Calculated properties

With r²SCAN+rVV10, we obtain for PbThI₆ (P-31c, trigonal) a cell volume (Z = 2) of 727.8 Å³. With SevenNet-l3i5 (machine-learned potential), we obtain for RuNi4Al5 (C2/m) a cell volume of 248.5 Å³, a number of formula units Z of 2 and a volume per atom of 12.43 Å³. Calculations on NiCuSn (I4mm, tetragonal) with MACE-MPA-0 (machine-learned potential) yield a cell volume of 89.00 Å³, a number of atoms in the cell of 6 and a volume per atom of 14.83 Å³. Calculations on barium orthovanadate (Ba₃V₂O₈) (R-3m, rhombohedral) with r²SCAN yield a cell volume (hexagonal axes, Z = 3) of 619.7 Å³. Calculations on VTaCN (P-6m2, hexagonal) with BEEF-vdW yield a cell volume of 47.05 Å³ and a number of atoms in the cell of 4. Calculations on Ti₂CdPb (Pmmm, orthorhombic) with r²SCAN+rVV10 yield a cell volume of 76.77 Å³ and a number of atoms in the cell of 4. Calculations on SnAsTe₃ (P2₁/m, monoclinic) with rev-vdW-DF2 yield a cell volume (10 atoms) of 311.3 Å³. Calculations on Na₂MgGeO₄ (I-4, tetragonal) with r²SCAN yield a cell volume of 210.2 Å³, a number of formula units Z of 2 and a volume per atom of 13.14 Å³. Calculations on CsNaSe (P-6m2, hexagonal) with MS-B86bl yield a cell volume of 115.6 Å³ and a number of formula units Z of 1. Calculations on Ni11CdO16 (P-4m2) with PBE+U yield a cell volume (28 atoms) of 292.3 Å³. With PET-OMat-S (machine-learned potential), we obtain for Ti₂IrSi₅ (C222, orthorhombic) a cell volume of 223.4 Å³ and a number of atoms in the cell of 16. With r²SCAN, we obtain for Sr₂AuP (Cmcm, orthorhombic) a cell volume of 502.6 Å³, a number of atoms in the cell of 16 and a volume per atom of 31.41 Å³. Calculations on NaSrInF₆ (P312, trigonal) with rMS-RPBEl yield a cell volume (Z = 1) of 154.9 Å³. Calculations on VNbO4 (I-4m2) with GGA-PBE yield a cell volume (12 atoms) of 149.0 Å³. Calculations on CsLa₂Br₄Cl (I4/mcm, tetragonal) with r²SCAN yield a cell volume (Z = 4) of 1083 Å³. With MACE-MPA-0 (machine-learned potential), we obtain for ScIn₂ (P6/mmm, hexagonal) a cell volume of 69.93 Å³ and a number of atoms in the cell of 3. With r²SCAN+rVV10, we obtain for carbon monoxide (CO) (P2₁3, cubic) a cell volume (Z = 4) of 160.5 Å³. With mBEEF, we obtain for AuZn (P-6m2) a cell volume of 36.71 Å³, a number of atoms in the cell of 2 and a volume per atom of 18.35 Å³. Calculations on PbSb2O6-type CaSb2O6 (P-31m) with GGA-PBEsol yield a cell volume of 120.9 Å³, a number of atoms in the cell of 9 and a volume per atom of 13.43 Å³. With PET-OMAD-S+D3(BJ) (machine-learned potential), we obtain for Ba₄TeS₃ (Pm-3m, cubic) a cell volume of 267.2 Å³ and a number of formula units Z of 1. Calculations on KNa5As2 (Immm) with HSE yield a cell volume of 497.1 Å³ and a number of formula units Z of 2. Calculations on RbMg2BO3Br2 (R32) with LDA yield a cell volume (hexagonal axes) of 626.9 Å³ and a number of atoms in the cell of 27. With SevenNet-0 (machine-learned potential), we obtain for Ba3SnO4 (Pmm2) (remark: doubtful: it relaxed to a cell whose proportions differ from the given one's by over 8%) a cell volume (Z = 1) of 163.7 Å³. With r²SCAN+D4, we obtain for InGaAl2N4 (C2/m) a cell volume of 153.3 Å³ and a number of atoms in the cell of 16.